First-principles data

| formula | symmetry | system | method | remark | result |
|---|---|---|---|---|---|
| Lu2CBr2 | R-3m | - | r²SCAN | - | optical dielectric constant calculated with r2SCAN 6.82 |
| Zr4Sb3 | I-43d | - | PBEsol, Reuss's bound at 300 K | - | bulk modulus in the Reuss approximation at 300 K calculated with the PBEsol functional 112.1 GPa |
| Rb2W4O13 | Cmm2 | - | r²SCAN | - | formation energy -2.37 eV/atom |
| Li2MnF5 | C2/m | - | r2SCAN+U | - | density 3.09 g cm⁻³; energy relative to competing phases 34 meV atom⁻¹ |
| ScAlNAs | P3m1 | - | MACE-MPA-0 (machine-learned potential) | - | Hill-averaged shear modulus G_H 17.75 GPa; modulus of elasticity (Hill average) 49.76 GPa; C11 135.1 GPa; C12 91.95 GPa; C13 62.61 GPa; C33 89.82 GPa |
| Sr4GeW2O12 | R-3 | - | a learned potential, harmonic, on a structure that the potential relaxed and DFT didn't | - | lowest Γ-point optical phonon frequency from a machine-learned potential (negative if imaginary) 87 cm-1; MLIP highest zone-center phonon frequency without the non-analytical correction 905 cm-1; lowest vibrational wavenumber among modes that double the unit cell (machine-learned force field, negative when imaginary) 49 cm-1; largest imaginary phonon frequency from a machine-learning potential (given as negative, 0 if none) 0 cm-1; phonon ω_max (MLIP) 909 cm-1; average phonon frequency from a machine-learning interatomic potential 344 cm-1 |
| beryllium-doped BP with a dopant concentration of 10^19.1 cm⁻³, grown at 1100 °C and anion share 0.7 | - | - | r2SCAN | in holes, at the solubility limit | common logarithm of the doping limit per cubic centimetre 18.62 |
| RhH2 | P63mc | - | r²SCAN | - | density 8.44 g cm⁻³; energy relative to competing phases 54 meV atom⁻¹; cohesive energy E_c 3.34 eV/atom; electronic density of states at the Fermi level N(E_F) 0.25 per eV per atom |
| chalcopyrite-type LiPN2 | - | P = 10 GPa | GGA-PBEsol | - | directionally averaged hole effective mass (harmonic mean) 1.223 m_0 |
| Sn3PbTe4 | Pm-3m | - | GGA-PBE | - | formation energy -0.32 eV/atom |
| LuZrRh2 | Fm-3m | - | anisotropic Eliashberg theory in PBEsol | - | superconducting transition temperature from anisotropic Eliashberg theory 3.2 K |
| CeIrSi | Pnma | - | r²SCAN | - | density 10.77 g cm⁻³; cohesive energy E_c 6.28 eV/atom; electronic density of states at the Fermi level N(E_F) 0.53 per eV per atom |